According to rVV10, trigonal Ga3Al3TeSe2S3 (space group P31m) ((0001) biaxial strain, ε = +1%) has a lowest optical phonon at the zone centre (negative if imaginary) of 67.34 cm⁻¹.
According to DFT (PBEsol), Ba2ZrTiN4 (space group I-4) has a lowest optical phonon at the zone centre (negative if imaginary) of 100.1 cm⁻¹, a mean electronic relative permittivity of 7.403, a long-wavelength refractive index (mean over directions) of 2.721 and a birefringence (extraordinary less ordinary index) of -0.160.
According to DFT (PBEsol), CoAuBi3 (space group P21/m) (+1% biaxial strain in the (001) plane) has a lowest optical phonon at the zone centre (negative if imaginary) of 31.63 cm⁻¹.
According to DFT-LDA, tetragonal Ga4SnSb2Se (space group I-42m) has a lowest optical phonon at the zone centre (negative if imaginary) of 53.51 cm⁻¹.
According to HSE06+D3, orthorhombic InGaS3 (space group Cmc21) ((010) biaxial strain, ε = -1.5%) (remark: doubtful: the cell isn't fully relaxed) has a lowest optical phonon at the zone centre (negative if imaginary) of 36.87 cm⁻¹.
At the DFT (PBEsol) level, stannite Cu2HgSnS4 shows a lowest optical phonon at the zone centre (negative if imaginary) of 45.14 cm⁻¹, a mean lattice thermal conductivity at 300 K of 2.615 W/(m K), a lattice thermal conductivity across the c axis at 300 K of 2.936 W/(m K) and a mean lattice thermal conductivity at 300 K with a single isotope of each element of 2.642 W/(m K).
According to r2SCAN meta-GGA, tetragonal Fr2CdH4 (space group I4/mmm) ([001]–[110] shear strain: +1.8%) has a lowest optical phonon at the zone centre (negative if imaginary) of -139.2 cm⁻¹.
At the r2SCAN meta-GGA level, TlSe-type InGaTe2 (at 4 GPa) shows a lowest optical phonon at the zone centre (negative if imaginary) of -51.36 cm⁻¹.
According to r2SCAN meta-GGA, tetragonal TiPt2Ni (space group P4/mmm) has a lowest optical phonon at the zone centre (negative if imaginary) of 91.04 cm⁻¹.
According to DFT (PBEsol), trigonal Li3YAs2 (space group P-3m1) has a lowest optical phonon at the zone centre (negative if imaginary) of 128.8 cm⁻¹.
According to PET-MAD-S 1.6 (machine-learned potential), ZrAuGa2 (space group P4/mmm) has a lowest optical phonon at the zone centre (negative if imaginary) of 80.29 cm⁻¹.
According to DFT (PBEsol), PtZnF6 (space group R-3) (on the lattice of PtHgF6) has a lowest optical phonon at the zone centre (negative if imaginary) of 85.55 cm⁻¹, a mean electronic relative permittivity of 3.229 and a long-wavelength refractive index (mean over directions) of 1.797.
According to r2SCAN meta-GGA, orthorhombic Al4HfTiO10 (space group Amm2) has a lowest optical phonon at the zone centre (negative if imaginary) of 104.2 cm⁻¹.
At the HSE06 hybrid DFT level, V4FeW3 (space group Im-3m) (+3.6% shear strain between [110] and [001]) shows a lowest optical phonon at the zone centre (negative if imaginary) of 124.5 cm⁻¹.
At the DFT (PBEsol) level, cubic SrCaPtAu (space group F-43m) shows a lowest optical phonon at the zone centre (negative if imaginary) of 51.09 cm⁻¹.
According to PET-OMAD-S (machine-learned potential), cubic La2AgSi (space group Fm-3m) has a lowest optical phonon at the zone centre (negative if imaginary) of 83.98 cm⁻¹.
At the rVV10 level, CuAgAl2C2O2Cl8 (space group P1) shows a lowest optical phonon at the zone centre (negative if imaginary) of 27.44 cm⁻¹.
At the r²SCAN+rVV10 level, monoclinic PdTeSe (space group P21/c) (-0.8% [010] uniaxial strain) shows a lowest optical phonon at the zone centre (negative if imaginary) of 36.15 cm⁻¹.
According to SOGGA, cubic Lu3Zr (space group Pm-3m) (constrained to the Sc3Zr lattice) has a lowest optical phonon at the zone centre (negative if imaginary) of 116.5 cm⁻¹.
According to DFT (PBEsol), hexagonal HfSe (space group P63/mmc) (constrained to the TiSe lattice) has a lowest optical phonon at the zone centre (negative if imaginary) of 157.4 cm⁻¹.
According to HSE06 hybrid DFT, D022 VAl3 (-1.6% [100] uniaxial strain) has a lowest optical phonon at the zone centre (negative if imaginary) of 229.0 cm⁻¹.
At the DFT (PBEsol) level, orthorhombic TiLiB (space group Cmcm) shows a lowest optical phonon at the zone centre (negative if imaginary) of 221.3 cm⁻¹.
According to HSE06 hybrid DFT, cubic CaCu4In (space group F-43m) (ε = +1.5% along [001], all other strain components zero) has a lowest optical phonon at the zone centre (negative if imaginary) of 94.85 cm⁻¹.
According to DFT (PBEsol), Al3NP2 (space group Imm2) (at 5 GPa) has a lowest optical phonon at the zone centre (negative if imaginary) of 124.5 cm⁻¹.